- CuInZrSe2S (Cmcm): r²SCAN elastic constant C11 103 GPa, elastic constant C12 20.0 GPa, elastic constant C13 14.9 GPa, elastic constant C22 55.0 GPa, elastic constant C23 15.8 GPa, elastic constant C33 131 GPa
- a-La2O3, substitutional Ga on the La site, mean over sites: HSE (remark: this method missed its lab check; a learned potential made the glass) -1 → 0 charge transition level above the valence band top, atoms fixed in the relaxed structure of charge state -1 1.81 eV, vertical charge transition level below the CBM, charge -1 to 0 2.95 eV, -1 → -2 charge transition level above the valence band top, atoms fixed in the relaxed structure of charge state -1 4.38 eV, vertical charge transition level below the CBM, charge -1 to -2 0.39 eV, -2 → -1 charge transition level above the valence band top, atoms fixed in the relaxed structure of charge state -2 1.36 eV, vertical charge transition level below the CBM, charge -2 to -1 3.41 eV
- a-InAsSe (atomic ratio In:As:Se = 9:15:76): r2SCAN+rVV10 (remark: a learned potential made the glass) density 4.636 g/cm^3, E 17.601 GPa, ⟨CN⟩ 2.513, mean bond distance 2.492 angstrom, formation energy per atom -0.083 eV atom⁻¹
- PbCd3SSe3 (P3m1): MS0 m_e* 0.28 mₑ
- AgInHfTe3 (silver indium hafnium telluride) (Cmcm): r2SCAN+rVV10 ⟨q_Bader⟩(Ag) 0.00 e, ⟨q_Bader⟩(In) 0.59 e, ⟨q_Bader⟩(Hf) 1.83 e, ⟨q_Bader⟩(Te) -0.80 e
- C30H22Co2N4O10 (P-1): r2SCAN+rVV10 elastic constant C24 -2.9 GPa, elastic constant C25 7.3 GPa, elastic constant C26 -9.2 GPa, elastic constant C34 -10.9 GPa, elastic constant C35 27.5 GPa, elastic constant C36 -26.5 GPa
- Ag4SiO4 (P4_2/n): r2SCAN with HSE06 band edges p-type limit of E_F − E_V -0.65 eV, n-type Fermi-level limit below the conduction band edge -0.11 eV
- HfAu (P4/nmm), gap: HSE06, wavelength: 365, period: 100, width: 30, height: 150: PBEsol, with independent particles Re(ñ) of the film at 365 nm 2.33, imaginary refractive index k of the film at 365 nm 2.95
- intermetallic Ni2RhPd (I4/mmm): r²SCAN free-carrier plasma frequency 6.18 eV, v_F,rms 4.19 ×10⁵ m/s, figure of merit ρ_0λ 6.51 ×10⁻¹⁶ Ω m², minimum plasma frequency 5.75 eV, maximum plasma frequency 6.38 eV, ρ_0λ along the best axis 5.94 ×10⁻¹⁶ Ω m²
- ottemannite Sn2S3 (Pnma): a model fitted to full electron-phonon transport (PBEsol, on bands fitted to HSE06's) p-type PF_max (averaged over directions, model fitted to full electron-phonon matrix elements) 4.5 μW/(cm K²)
- BaGa2O4 (barium gallium oxide) (P6_3): HSE calculated energy gap 4.84 eV
- intermetallic Ag2ZnAl (P4/mmm): r²SCAN bulk elastic modulus 112 GPa
- intermetallic HfNiAl (P-62m): r²SCAN ratio of absorption cross-section to particle volume for a small sphere suspended in water at wavelengths of 400 to 700 nm 12 μm²/μm³, ratio of absorption cross-section to particle volume for a small sphere suspended in water at wavelengths of 700 to 1350 nm 3.7 μm²/μm³
- C54 TiSi2 (Fddd): HSE03 density of electronic states g(E) within roughly 0.4 eV on either side of the Fermi level 0.304 states/eV per atom
- Ti3Co2Ga (P4/mmm): r²SCAN unscreened Drude plasma energy 2.67 eV, minimum unscreened ħω_p over polarizations 2.47 eV, lowest plasmon frequency 15.58 eV, α_s (opaque sample) 47 %, luminous transmittance of a 10 nm thick film 20 %, width of the photon-energy range with hyperbolic dispersion 0.00 eV
- intermetallic Zr6PtZn5 (Immm): r²SCAN shear modulus 35.8 GPa, E 97.7 GPa, Poisson coefficient 0.37, density 8.03 g/cm^3, bulk modulus (K) 121 GPa, universal anisotropy index A^U 1.7
- Zr3AuGa5 (P-62m): GGA-PBEsol lowest zone-center optical phonon frequency (negative if imaginary) 11.95 cm^-1
- LiNbIrAl (P-43m): GGA-PBEsol density of electronic states g(E) within roughly 0.4 eV on either side of the Fermi level 0.379 states/eV per atom, total energy with respect to the F-43m-ordered phase 311.4 meV/atom
- CuPdBr4 (copper palladium bromide) (C2/m): r2SCAN+rVV10 effective hole mass along a direction tilted 4° from the c axis 0.82 mₑ, m_h* (4° from a*) 3.2 mₑ, hole effective mass along the b axis 3.8 mₑ
- stillwellite-type LaGeBO5 (P3_1): r²SCAN B–O nearest-neighbor distance 1.45 angstrom, Ge–O nearest-neighbor distance 1.72 angstrom, La–O nearest-neighbor distance 2.41 angstrom
- CrN2 (chromium nitride) (P-6m2): r²SCAN V/N 7.8 Å^3/atom
- ScZr2Pd9 (P4/mmm): r²SCAN ρλ product along the least favorable axis 37.7 ×10⁻¹⁶ Ω m²
- Tl4InBr3I2 (C2/m): HSE calculated E_g^dir 2.484 eV
- Cu2WTe4 (copper tungsten telluride) (P-42m), at 600 K: r2SCAN+rVV10 phonon thermal conductivity in the a direction inside one 100 nm grain 1.5 W/(m·K), b-axis κ_ph within one 100 nm crystallite 1.5 W/(m·K), intragrain lattice thermal conductivity along c for a grain size of 100 nm 0.34 W/(m·K)
- LaMgBePN4 (P3_1): r2SCAN+U ΔSCF, scaled to measurement est. first 4f-to-5d transition energy of Ce(III) in absorption 2.23 eV
- a-Nb2O5, substitutional H on the O site, mean over sites: HSE (remark: this method failed its lab check; a learned potential made the glass; the carrier often lies away from the defect) ε(1+/1-) − E_v 3.86 eV, E_c − ε(1+/1-) 0.45 eV
- Zr5TiBSb2 (Amm2): PET-OMat-S (machine-learned potential) formation energy per atom -0.58 eV atom⁻¹
- Sr6P3S (P21/c): r2SCAN+rVV10 Sr–P nearest-neighbor distance 2.91 angstrom, Sr–S nearest-neighbor distance 2.91 angstrom
- Mg2ZnRuO6 (magnesium zinc ruthenium oxide) (R3), 99Ru Mössbauer spectrum: r²SCAN chemical isomer shift of Ru relative to ruthenium metal 0.26 mm/s, e²qQ for Ru 0.52 mm/s, EFG tensor eigenvalue V_zz for Ru 6.71 ×10²¹ V/m², η of the EFG at Ru 0.00
- w-AlN, complex formed by substitutional Ca on the Al site and substitutional Si on the Al site: r²SCAN (remark: at or just beyond a band edge in HSE06) ε(0/2-) − E_v 5.34 eV
- K3Nb3O6(BO3)2 (P31m), conduction electrons: r2SCAN+SOC Seebeck coefficient S at T = 600 K and doping concentration 1e+18 cm⁻³ -582 μV K⁻¹, Seebeck coefficient S at T = 600 K and doping concentration 1e+19 cm⁻³ -386 μV K⁻¹, Seebeck coefficient S at T = 600 K and doping concentration 1e+20 cm⁻³ -207 μV K⁻¹, Seebeck coefficient S at T = 600 K and doping concentration 1e+21 cm⁻³ -86 μV K⁻¹
- CaCu5-type LaCu5 (P6/mmm): r²SCAN ρλ product along the least favorable axis 14.4 ×10⁻¹⁶ Ω m²